Computed values

Within DFT-HSE06, an O monovacancy in dehydroxylated pyrophyllite (Al₂Si₄O₁₁) (space group P-1) (site 1a at 0 0 0) is found to have a (+2/+1) thermodynamic transition level above the valence band edge of 1.96 eV, a (+2/+1) thermodynamic transition level below the conduction band edge of 4.16 eV, a (+1/0) thermodynamic transition level above the valence band edge of 2.16 eV and a (+1/0) thermodynamic transition level below the conduction band edge of 3.96 eV.
B2 YbAu was studied in DFT-r2SCAN, where its unscreened free-carrier plasma energy ħω_p equals 5.46 eV, its lowest plasmon energy ħω_pl equals 7.05 eV, its −ε1/ε2 at 633 nm equals 1.2, its solar absorptance αs (opaque) equals 32 %, its visible light transmittance of a 10 nm film equals 54 % and its interband ε2 averaged over 800–2500 nm equals 45.
Within DFT-r2SCAN, ζ-Ta₄C₃ is found to have an E_f of -0.71 eV atom⁻¹.
Within PBE0, CuNb2O6 (space group C2/m) (remark: not the ground state) is found to have a calculated band gap of 4.19 eV. Experimentally, CuNb2O6 (phase not stated) has a band gap of 1.9 eV (powder, p-type, solution combustion synthesis, calcined at 600 C).
Within r2SCAN+U and HSE06, Dy2NiMnO6 (space group P21/c) is found to have an εs of 16.3.
Ba₂Sr₄Ca₅ (space group C2/m) was studied in DFT-r2SCAN, where its resistivity–mean free path product along the worst axis equals 96.6 ×10⁻¹⁶ Ω m².
Within DFT-r2SCAN, Ga₂AlAs₃ (space group C222₁) is found to have a min. optical phonon freq. at Γ (imag. as negative) of 79.55 cm⁻¹, a Tr(κL)/3 at 300 K of 31.94 W m⁻¹ K⁻¹ and an orientation-averaged phonon thermal conductivity at 300 K for isotopically pure material of 32.40 W m⁻¹ K⁻¹.
Within DFT-r2SCAN, Cs2InSb (space group P21/m) (+0.5% uniaxial strain along [010]) is found to have a hole effective mass (harmonic mean over directions) of 1.259 m_e, an energy relative to the unstrained structure of 0.105 meV per atom and a uniaxial stress (+ tensile, − compressive) of 0.134 GPa.